Computed values

Formula, Space group, Method, Remark, Result
GdC₂, C2/c, r²SCAN, another spin order may be lower, magnetic moment 6.99 μB/formula unit
MgMnF6, R-3, r2SCAN+U, the magnetic order is undecided, net magnetic moment 3.00 μB/formula unit
Fr₃Cu₂Cl₆, I4/mmm, r2SCAN+rVV10, -, net magnetic moment 0.00 μB per formula unit
PtFe6Ni7, P4/mmm, GGA-PBEsol, another spin order may be lower, total spin moment per formula unit 20.07 μB
CoFe, Imma, GGA-PBEsol, -, total spin moment 4.34 μB per formula unit
ZrTaFeAl₃, R3m, rMS-RPBEl, another spin order may be lower, net magnetic moment 2.17 μB per formula unit
CsKAgSb, P2₁/m, r2SCAN+rVV10, -, total magnetic moment 0.00 μB/formula unit
CrPS₃, C2/m, HSE, other calculations of this phase find no net moment, total spin moment 2.89 μB per formula unit
Ba₂CuTeO₆, I4/mmm, PBE+D4, other calculations of this phase find no net moment, net moment per formula unit 1.0 μB
Mg₄ZnSe₅, I4̄, r2SCAN+rVV10, -, magnetic moment per formula unit 0.00 μB
V₃Re₂Os₂Al, R3̄m, r²SCAN, -, total spin moment per formula unit 0.00 μB
Ag2GeTe3, Cmc21, r2SCAN+rVV10, -, magnetic moment per formula unit 0.00 μB
Se₂Cl₂, Pcca, r2SCAN+D4, -, net magnetic moment 0.00 μB/formula unit
stannite Cu2CdSiTe4, I-42m, HSE, -, M_tot per f.u. 0.00 μ_B
In₅AsP₄, P2₁, r2SCAN+rVV10, -, M_tot per f.u. 0.00 μ_B
NaAgF₄, I4/mcm, r2SCAN+rVV10, -, magnetic moment per formula unit 0.00 μB
CrPd₃, I4/mmm, PBEsol+SOC, other calculations of this phase find no net moment, total magnetic moment 2.66 μB/formula unit
TlFeMo₂O₈, P3̄m1, r2SCAN+U, the magnetic order is undecided, total magnetic moment 0.00 μB/formula unit
AgCoP, P4/nmm, PBEsol+SOC, -, magnetic moment 0.48 μB per formula unit
Sr₂PtScO₆, Fm3̄m, r²SCAN, -, net magnetic moment 0.96 μB per formula unit
MgNiP, P-6m2, r²SCAN, -, net magnetic moment 0.00 μB/formula unit
Lu3FeO6, Cmc21, HSE, another spin order may be lower, total magnetic moment per formula unit 5.0 μB
NaLiPt₂Zn₄, P4/mmm, r²SCAN, -, net magnetic moment 0.00 μB/formula unit
Sc₂RuFeO₆, R3, WC, another spin order may be lower, M_tot per f.u. 3.75 μ_B
Ca₄Pd₃Pt, P4/mmm, r²SCAN, -, net moment 0.00 μB/formula unit
LaZrZn₇, R3̄m, r²SCAN, -, net magnetic moment 0.00 μB per formula unit
Cd₂CoC₁₀N₄O₈H₁₄Cl₄, P1̄, BEEF-vdW, another spin order may be lower, total magnetic moment 3.00 μB/formula unit
orthorhombic LuFeO₃, Pnma, vdW-DF-cx, in its own antiferromagnetic order, magnetic moment 0.00 μB/formula unit
CoNiB, Ima2, GGA-PBEsol, -, magnetic moment 0.31 μB per formula unit
La₆NiCdSn, Immm, r²SCAN, -, net magnetic moment 0.00 μB per formula unit
CdMn2ZnTe4, Pm, HSE, another spin order may be lower, total magnetic moment 10.0 μB per formula unit
LuFe₂O₄, R3̄m, PBE0, in its own antiferromagnetic order, total spin moment per formula unit 0.00 μB